First-principles data

1. NaMgH3 (Pnma), electrons: HSE06 with spin–orbit coupling thermoelectric power (TEP) at 600 K with doping of 1e+18 per cubic centimetre -541 μV/K, thermoelectric power (TEP) at 600 K with doping of 1e+19 per cubic centimetre -348 μV/K, thermoelectric power (TEP) at 600 K with doping of 1e+20 per cubic centimetre -185 μV/K, thermoelectric power (TEP) at 600 K with doping of 1e+21 per cubic centimetre -107 μV/K
2. As2P (C2/m, #12), p-type conduction: HSE06 with spin–orbit coupling thermoelectric power (TEP) at 600 K with doping of 1e+18 per cubic centimetre 607 μV/K, thermoelectric power (TEP) at 600 K with doping of 1e+19 per cubic centimetre 410 μV/K, thermoelectric power (TEP) at 600 K with doping of 1e+20 per cubic centimetre 221 μV/K, thermoelectric power (TEP) at 600 K with doping of 1e+21 per cubic centimetre 81 μV/K
3. LaB2O4Cl (P-1, #2), electron transport: r2SCAN with spin–orbit coupling (remark: The electrons are so heavy that they may hop rather than move in bands, which the calculation assumes) thermoelectric power (TEP) at 600 K with doping of 1e+18 per cubic centimetre -921 μV/K, thermoelectric power (TEP) at 600 K with doping of 1e+19 per cubic centimetre -722 μV/K, thermoelectric power (TEP) at 600 K with doping of 1e+20 per cubic centimetre -524 μV/K, thermoelectric power (TEP) at 600 K with doping of 1e+21 per cubic centimetre -325 μV/K
4. ZnCu2SiTeSe3 (Cm, #8), electron transport: r2SCAN with spin–orbit coupling (remark: The undoped crystal's own electrons and holes change the coefficient by 10 μV/K or more up to 10¹⁸ per cm³ at 900 K, and the second set's often at heavier doping and lower temperature too. Those values hang on the gap, and on giving electrons and holes the same relaxation time. r2SCAN usually makes a gap too narrow. HSE06 gives these bands a gap of 1.27 eV) thermoelectric power (TEP) at 600 K with doping of 1e+18 per cubic centimetre -398 μV/K, thermoelectric power (TEP) at 600 K with doping of 1e+19 per cubic centimetre -225 μV/K, thermoelectric power (TEP) at 600 K with doping of 1e+20 per cubic centimetre -102 μV/K
5. SnCa6O8 (Fm-3m, #225), electron transport: HSE06 with spin–orbit coupling thermoelectric power (TEP) at 600 K with doping of 1e+18 per cubic centimetre -469 μV/K, thermoelectric power (TEP) at 600 K with doping of 1e+19 per cubic centimetre -274 μV/K, thermoelectric power (TEP) at 600 K with doping of 1e+20 per cubic centimetre -107 μV/K
6. Ta2Ba3O8 (R-3m, #166), electron transport: r2SCAN with spin–orbit coupling thermoelectric power (TEP) at 600 K with doping of 1e+18 per cubic centimetre -482 μV/K, thermoelectric power (TEP) at 600 K with doping of 1e+19 per cubic centimetre -287 μV/K, thermoelectric power (TEP) at 600 K with doping of 1e+20 per cubic centimetre -116 μV/K
7. ZrInAgS4 (Imma, #74), p-type conduction: r2SCAN with spin–orbit coupling (remark: The undoped crystal's own electrons and holes change the coefficient by 10 μV/K or more up to 10¹⁸ per cm³ at 900 K, and the second set's often at heavier doping and lower temperature too. Those values hang on the gap, and on giving electrons and holes the same relaxation time. r2SCAN usually makes a gap too narrow. HSE06 gives these bands a gap of 1.45 eV) thermoelectric power (TEP) at 600 K with doping of 1e+18 per cubic centimetre 724 μV/K, thermoelectric power (TEP) at 600 K with doping of 1e+19 per cubic centimetre 527 μV/K, thermoelectric power (TEP) at 600 K with doping of 1e+20 per cubic centimetre 332 μV/K, thermoelectric power (TEP) at 600 K with doping of 1e+21 per cubic centimetre 150 μV/K
8. rhombohedral NaAsF6 (R-3), electrons: r2SCAN with spin–orbit coupling thermoelectric power (TEP) at 600 K with doping of 1e+18 per cubic centimetre -578 μV/K, thermoelectric power (TEP) at 600 K with doping of 1e+19 per cubic centimetre -381 μV/K, thermoelectric power (TEP) at 600 K with doping of 1e+20 per cubic centimetre -193 μV/K, thermoelectric power (TEP) at 600 K with doping of 1e+21 per cubic centimetre -59 μV/K
9. Ca2AsI (R-3m), holes: HSE06 with spin–orbit coupling thermoelectric power (TEP) at 600 K with doping of 1e+18 per cubic centimetre 627 μV/K, thermoelectric power (TEP) at 600 K with doping of 1e+19 per cubic centimetre 431 μV/K, thermoelectric power (TEP) at 600 K with doping of 1e+20 per cubic centimetre 254 μV/K, thermoelectric power (TEP) at 600 K with doping of 1e+21 per cubic centimetre 142 μV/K
10. YOF (Fddd, #70), p-type conduction: HSE06 with spin–orbit coupling thermoelectric power (TEP) at 600 K with doping of 1e+18 per cubic centimetre 799 μV/K, thermoelectric power (TEP) at 600 K with doping of 1e+19 per cubic centimetre 601 μV/K, thermoelectric power (TEP) at 600 K with doping of 1e+20 per cubic centimetre 404 μV/K, thermoelectric power (TEP) at 600 K with doping of 1e+21 per cubic centimetre 213 μV/K
11. HP2-SiS2, p-type conduction: r2SCAN with spin–orbit coupling thermoelectric power (TEP) at 600 K with doping of 1e+18 per cubic centimetre 758 μV/K, thermoelectric power (TEP) at 600 K with doping of 1e+19 per cubic centimetre 559 μV/K, thermoelectric power (TEP) at 600 K with doping of 1e+20 per cubic centimetre 361 μV/K, thermoelectric power (TEP) at 600 K with doping of 1e+21 per cubic centimetre 167 μV/K
12. Ga2Si2O7 (P21/c), electrons: r2SCAN with spin–orbit coupling thermoelectric power (TEP) at 600 K with doping of 1e+18 per cubic centimetre -468 μV/K, thermoelectric power (TEP) at 600 K with doping of 1e+19 per cubic centimetre -273 μV/K, thermoelectric power (TEP) at 600 K with doping of 1e+20 per cubic centimetre -106 μV/K